DFT-r2SCAN run on potassium metaplumbate (K2PbO3) [#193] finished: electron mass m* in the basal (ab) plane = 0.39 mₑ, electron effective mass along c = 0.50 mₑ
DFT-r2SCAN run on Ba3Ga2ZrO8 [#164] finished: electron mass m* in the basal (ab) plane = 0.71 mₑ, electron effective mass along c = 1.1 mₑ
DFT-r2SCAN run on Sb2P5O16 [Pc] finished: electron effective mass m* along a direction tilted 11° from the reciprocal axis a* = 4.5 mₑ, electron mass parallel to the b-axis = 14 mₑ, effective electron mass at 11° to the c direction = 18 mₑ
r2SCAN+rVV10 run on Cs4ScNp3S8 [#166] finished: electron mass m* in the basal (ab) plane = 0.38 mₑ, electron effective mass along c = 0.68 mₑ
r2SCAN+rVV10 run on C10H20Cl2N2O2Si2 [#14] finished: electron mass parallel to the b-axis = 5.6 mₑ, electron effective mass m* along a direction tilted 11° from the reciprocal axis a* = 47 mₑ
r2SCAN+U run on Mg8Mn3O11 [R-3m] finished: electron mass m* in the basal (ab) plane = 0.40 mₑ, electron effective mass along c = 0.69 mₑ
r2SCAN+rVV10 run on Li2PaBr6 [#162] finished: electron mass m* in the basal (ab) plane = 13 mₑ, electron effective mass along c = 37 mₑ
r2SCAN+U run on CuFe2H2As2O10 [#2] finished: electron effective mass at 4° from [011] = 6.3 mₑ, electron effective mass at 23° from [01−1] = 11 mₑ, electron effective mass m* along a direction tilted 5° from the reciprocal axis a* = 39 mₑ
r2SCAN+U run on Li3V(PO4)2 [P-1] finished: electron mass parallel to the b-axis = 14 mₑ
DFT-r2SCAN run on Cs2AgGa3F12 [R-3m] finished: electron mass m* in the basal (ab) plane = 0.53 mₑ, electron effective mass along c = 0.54 mₑ
DFT-r2SCAN run on Ca2Al2Hf2O9 [#60] finished: electron mass parallel to the b-axis = 1.5 mₑ, electron effective mass along c = 4.0 mₑ, electron m* (∥ a) = 5.9 mₑ
DFT-r2SCAN run on BaSrYNbO6 [#16] finished: electron mass parallel to the b-axis = 0.62 mₑ, electron m* (∥ a) = 0.63 mₑ, electron effective mass along c = 4.5 mₑ
r2SCAN+U+rVV10 run on C20H28CoNa2O26 [#2] finished: electron m* (∥ a) = 2.3 mₑ, m_e* (⊥ ab) = 36 mₑ
r2SCAN+rVV10 run on CsKGeS3 [#12] finished: electron effective mass at 18° from [101] = 0.84 mₑ, electron mass parallel to the b-axis = 0.98 mₑ, electron effective mass at 5° from [10−1] = 3.2 mₑ
DFT-r2SCAN run on Cs2VOF5 [#107] finished: electron mass m* in the basal (ab) plane = 31 mₑ, electron effective mass along c = 50 mₑ
r2SCAN+U run on Sr2CoTeO6 [#2] finished: electron effective mass m_e* (18° off the b-axis) = 0.38 mₑ, m_e* at 5° from the ab-plane normal = 0.44 mₑ, electron effective mass at 13° from [1−10] = 0.45 mₑ